DFT results

With DFT-r2SCAN, we obtain for KSb<sub>3</sub>O<sub>4</sub>Br<sub>2</sub> (Amm2, no. 38) an energy above hull of 54 meV/atom, a cohesive energy of 3.65 eV/atom, a density of 5.32 g/cm³ and a formation energy with spin-orbit coupling of -1.386 eV/atom.
With r²SCAN+rVV10, we obtain for NaMg<sub>2</sub>InSe<sub>4</sub> (I-42m, no. 121) an energy above hull of 50 meV/atom, a cohesive energy of 3.47 eV/atom and a density of 3.74 g/cm³.
Calculations on K<sub>2</sub>NaVI<sub>6</sub> (R-3, no. 148) with r²SCAN+U+rVV10 yield an energy above hull of 49 meV/atom, a density of 4.00 g/cm³ and a formation energy with spin-orbit coupling of -1.145 eV/atom.
Calculations on K2NiRhF6 (I4/mmm) with r²SCAN+U yield an energy above hull of 99 meV/atom and a density of 4.19 g/cm³.
With DFT-r2SCAN, we obtain for BaRuVO<sub>6</sub> (P312, no. 149) an energy above hull of 83 meV/atom, a cohesive energy of 5.52 eV/atom and a density of 4.94 g/cm³.
With DFT-r2SCAN, we obtain for Ba<sub>3</sub>TeO<sub>6</sub> (R-3, no. 148) an energy above hull of 82 meV/atom, a cohesive energy of 4.96 eV/atom, a density of 5.63 g/cm³ and a formation energy with spin-orbit coupling of -2.408 eV/atom.
Calculations on NH<sub>4</sub>(H<sub>2</sub>O<sub>2</sub>)F (Pnma, no. 62) with r²SCAN+rVV10 yield an energy above hull of 271 meV/atom, a cohesive energy of 3.35 eV/atom and a density of 1.56 g/cm³.
With DFT-r2SCAN, we obtain for TlPbF<sub>3</sub> (R3c, no. 161) an energy above hull of 26 meV/atom, a cohesive energy of 3.77 eV/atom, a density of 7.86 g/cm³ and a formation energy with spin-orbit coupling of -2.153 eV/atom.
With r²SCAN+U+rVV10, we obtain for K<sub>2</sub>MnSnI<sub>6</sub> (R-3, no. 148) an energy above hull of 48 meV/atom, a density of 4.17 g/cm³ and a formation energy with spin-orbit coupling of -1.027 eV/atom.
With r²SCAN+rVV10, we obtain for ordered Hg<sub>0.5</sub>Cd<sub>0.5</sub>Br (R-3m, no. 166) an energy above hull of 80 meV/atom, a cohesive energy of 1.97 eV/atom, a density of 6.36 g/cm³ and a formation energy with spin-orbit coupling of -0.681 eV/atom.
Calculations on BaLa2MnS5 (I4/mcm) with DFT-r2SCAN yield an energy above hull of 0.0 meV/atom, a cohesive energy of 5.32 eV/atom and a density of 4.71 g/cm³.
With r²SCAN+rVV10, we obtain for CsBaPSe4 (P21/m) an energy above hull of 0.0 meV/atom, a cohesive energy of 3.74 eV/atom and a density of 4.49 g/cm³.
With DFT-r2SCAN, we obtain for melilite-type Ca<sub>2</sub>ZnGe<sub>2</sub>O<sub>7</sub> an energy above hull of 29 meV/atom, a cohesive energy of 5.13 eV/atom and a density of 4.10 g/cm³.
With DFT-r2SCAN, we obtain for Pa<sub>2</sub>O<sub>4</sub>S (R-3m, no. 166) an energy above hull of 17 meV/atom, a cohesive energy of 7.31 eV/atom, a density of 9.65 g/cm³ and a formation energy with spin-orbit coupling of -3.467 eV/atom.
With r²SCAN+U, we obtain for monoclinic UK<sub>3</sub>Cl<sub>7</sub> (No. 8) an energy above hull of 29 meV/atom and a density of 2.88 g/cm³.
With r²SCAN+rVV10, we obtain for BiSbS<sub>3</sub> (C2/m, no. 12) an energy above hull of 89 meV/atom, a cohesive energy of 3.21 eV/atom, a density of 5.56 g/cm³ and a formation energy with spin-orbit coupling of -0.231 eV/atom.